Computed values

Formula, Symmetry, Case, Functional, Remark, Result
Zr2Si, I4/mmm, -, mTASK, -, electronic DOS in a window of about ±0.2 eV centered on the Fermi energy 0.531 states/eV per atom
GdAg11GaAs3Se16, No. 8, -, r2SCAN+rVV10, the magnetic order is undecided, maximum atomic magnetic moment μ_max 6.98 Bohr magnetons; μ_0M_s 0.10 T; energy gain of the FM state over the most stable alternative spin configuration -2 meV per magnetic atom
Gd3ZrO, No. 115, -, r2SCAN, -, Hill-averaged shear modulus GH 37.60 GPa; polycrystalline Young's modulus (Hill) 94.03 GPa; elastic tensor component C11 89.48 GPa; elastic tensor component C12 46.53 GPa; elastic tensor component C13 48.46 GPa; elastic tensor component C33 100.2 GPa
Ge3C, No. 164, keeping the Si3C lattice, r2SCAN, -, lowest zone-center optical phonon frequency (negative if imaginary) 21.25 1/cm
Sc4Pd15Bi, P4/mmm, -, r2SCAN, -, formation energy per atom -0.75 eV atom⁻¹
platinum(100)/hafnium disulfide monolayer, -, -, r2SCAN+rVV10, the sheet didn't stay whole, Wad (unrelaxed) 1.86 J/m²; vertical separation dz at the interface 2.16 Å; work function Φ of the contact 5.82 eV; vacuum level with the sheet relative to that without it -0.565 eV
La3Ag2In4, C2/m, -, r2SCAN, -, zz component of the Ag electric-field-gradient tensor in its principal axis system 14.9 ×10²¹ V/m²; Ag quadrupolar asymmetry parameter ηQ 0.09
(01-1) Ni3Fe4(PO4)6 surface, No. 2, "outermost layer O (out of NiO2), subsurface NiO (out of NiO2) and PO2, from the bulk band edges", HSE06, -, VBM depth below vacuum 8.71 eV
LiCr2PaO8, No. 119, -, r2SCAN, -, distance to the convex hull 85 meV/atom; cohesive energy (E_coh) 5.64 eV atom⁻¹; crystallographic density Dx 5.11 g/cm^3; DFT+SOC formation energy -2.509 eV atom⁻¹
C12H8FN3, No. 2, -, r2SCAN+rVV10, -, distance to the convex hull 285 meV/atom; cohesive energy (E_coh) 5.31 eV atom⁻¹; crystallographic density Dx 1.57 g/cm^3
Sr5Mn5O13, P4/m, -, r2SCAN+U and PBEsol+U, -, ε(0) 22.6
GdAu, No. 221, -, r2SCAN, -, plasma frequency 4.96 eV; Fermi-surface rms average of vF 6.50 ×10⁵ m/s; product of electrical resistivity ρ and carrier mean free path λ 13.7 ×10⁻¹⁶ Ω m²